First-principles data

Hf2NbAl (space group Cmcm) by MN12-SX => density of states within about 0.2 eV of the Fermi energy 0.511 states/eV per atom